formula & symmetry & system & functional & remark & result \\
\hline
Sr$_2$ZnO$_2$Br$_2$ & I4/mmm & - & r2SCAN+rVV10 & - & electron mass (in the ab plane) 0.32 m_e; electron mass (along c) 0.73 m_e \\
LiNbO3-type magnesium metastannate & - & Nd incorporated on the Mg sublattice (Nd$_{\mathrm{Mg}}$) & DFT-HSE06 & 4f levels left out & transition level above valence band (+1/0) 4.10 eV; transition level below conduction band (+1/0) 0.04 eV \\
CoTi$_2$Te$_4$ & C2/m & - & r2SCAN with spin–orbit coupling & - & spin magnetisation 0.21 T \\
Cd2AlNO2 & Cmc21 & - & DFT-PBEsol & - & lowest optical phonon at the zone centre (negative if imaginary) 69.94 cm⁻¹ \\
Sr$_3$BiO$_6$ & R$\bar{3}$ & - & DFT-r2SCAN & - & mean on site force constant (Sr) 107 N/m; mean on site force constant (Bi) 277 N/m; mean on site force constant (O) 118 N/m \\
CrWO4 & P21/c & - & DFT-HSE06 & - & sizes of the largest moments within atomic spheres (Cr) 2.53 μB; sizes of the largest moments within atomic spheres (W) 0.48 μB \\
BaCo$_2$GeP & I4mm & - & DFT-r2SCAN & - & reflectance (450 nm) 33 %; reflectance (550 nm) 41 %; reflectance (633 nm) 46 %; reflectance (650 nm) 47 % \\
Tb$_4$GaSbS$_9$ & Aea2 & - & RPBE & - & formation energy -1.48 eV/atom \\
Ti$_2$V$_3$Mn & R$\bar{3}$m & - & DFT-r2SCAN & - & formation energy -0.04 eV/atom \\
AuCl (gold monochloride) & I4$_1$/amd & under biaxial strain of +1.5% in the (001) plane & MACE-MPA-0 (machine-learned potential) & - & volume 29.8 Å³/atom \\
Cs2LiAmCl6 & Fm-3m & - & r2SCAN+rVV10 & - & effective density of valence states at 300 K 6.8e+20 per cm³; distance to the next valence band of its spin 0.00 eV; distance to the valence top of the other spin 1.52 eV \\
ScGeNbO$_6$ & P4$_2$nm & - & DFT-r2SCAN & - & strongest infrared line 230 cm-1; strongest infrared line's intensity 2580 km/mol; total infrared intensity 12864 km/mol; highest polar longitudinal frequency 804 cm-1 \\
Zn$_2$Ti$_2$SnO$_7$ & Cmcm & - & DFT-r2SCAN & - & electrons per atom (filled shells, Zn 3d) 9.9; band centre from the valence band top (filled shells, Zn 3d) -5.27 eV; electrons per atom (filled shells, Ti 3d) 2.1; band centre from the valence band top (filled shells, Ti 3d) -3.82 eV; electrons per atom (filled shells, Sn 5s) 1.7; band centre from the valence band top (filled shells, Sn 5s) -3.76 eV \\
Au3Ge & Pm-3m & - & DFT-r2SCAN & - & volume 17.8 Å³/atom \\
Fm-3m GeTe(110) on F-43m BAs(110) & - & - & r2SCAN+rVV10 with HSE06 band edges & - & valence offset (film less substrate) 0.22 eV; conduction offset (film less substrate) -1.26 eV \\
Na3CePa2Se6 & C2/m & - & r2SCAN+rVV10 & - & states at the Fermi level per eV per atom of its element (Ce 5d) 0.26; states at the Fermi level per eV per atom of its element (Ce 4f) 0.69; states at the Fermi level per eV per atom of its element (Pa 6d) 0.35; states at the Fermi level per eV per atom of its element (Pa 5f) 0.91; states at the Fermi level per eV per atom of its element (Se 4p) 0.026 \\